First-principles data

InCuZr (space group F-43m)
functional: DFT-PBEsol
unit cell volume: 232.9 Å³
number of atoms in the cell: 12

Ag4Au3 (space group Immm)
functional: MACE-MPA-0 (machine-learned potential)
unit-cell volume (Z = 2): 251.7 Å³

CuBS2 (space group Pna21)
functional: DFT (r2SCAN)
unit cell volume (Z = 4): 225.8 Å³

HfScGe4 (space group Pm)
functional: DFT-PBEsol
unit cell volume: 105.2 Å³
number of formula units Z: 1

Zr3HfP4 (space group P3m1)
functional: DFT (r2SCAN)
conventional cell volume (8 atoms): 148.0 Å³
volume per atom: 18.50 Å³

WV7Ca12O32 (space group P1)
functional: DFT (r2SCAN)
unit cell volume: 663.5 Å³
number of formula units Z: 1

Li3SbSSe3 (space group R3m)
functional: DFT (LDA)
unit cell volume (hexagonal axes): 675.6 Å³
number of atoms in the cell: 24

GaInPAs (space group Pmc21)
functional: DFT-PBEsol
unit cell volume: 191.4 Å³
number of formula units Z: 2
volume per atom: 23.92 Å³

Mo2PdSi3 (space group Amm2)
functional: hybrid DFT (HSE06)
volume of the conventional unit cell (12 atoms): 166.6 Å³

InTi2N (space group P63/mmc)
functional: DFT (r2SCAN)
cell volume V: 114.4 Å³
number of formula units Z: 2

ZrTaCoSi2 (space group F222)
functional: MACE-MPA-0 (machine-learned potential)
conventional cell volume: 316.1 Å³
number of atoms in the cell: 20
volume per atom: 15.80 Å³

Co3NiZnO8 (space group Cm)
functional: r2SCAN+U
unit cell volume (Z = 2): 260.0 Å³

AlFe4CuS8 (space group P-4)
functional: DFT (r2SCAN)
volume of the conventional unit cell (Z = 1): 282.7 Å³

WVSb4 (space group Cm)
functional: r2SCAN+SOC
volume of the conventional unit cell: 254.8 Å³
number of formula units Z: 2

Mn4FeRh7Si4 (space group P-43m)
functional: PET-OMat-S (machine-learned potential)
cell volume (Z = 1): 209.1 Å³

Mn2LiKO5 (space group P1)
functional: DFT-PBEsol
unit cell volume: 218.9 Å³
number of formula units Z: 2

Zr2CN (space group P4/mmm)
functional: PET-OMat-S (machine-learned potential)
volume of the conventional unit cell: 50.33 Å³
number of formula units Z: 1

Mg2NiP2 (space group P3)
functional: r2SCAN+rVV10
conventional cell volume: 1312 Å³
number of formula units Z: 15

TiNbGe (space group P-62m)
functional: MACE-MPA-0 (machine-learned potential)
unit cell volume: 146.3 Å³
number of atoms in the cell: 9

NTe (space group P-6m2)
functional: rev-vdW-DF2
conventional cell volume (Z = 1): 30.42 Å³

Pd2Sr2Ba (space group Cmc21)
functional: DFT (r2SCAN)
unit cell volume (20 atoms): 689.5 Å³

Pd8Au3 (space group C2/m)
functional: MACE-MPA-0 (machine-learned potential)
volume of the unit cell (22 atoms): 356.9 Å³

ZnCd2Se2S (space group Cmc21)
functional: DFT (r2SCAN)
cell volume V (24 atoms): 609.8 Å³
volume per atom: 25.41 Å³

zircon-type LuPO4
functional: DFT (r2SCAN)
unit-cell volume (Z = 4): 276.7 Å³
volume per atom: 11.53 Å³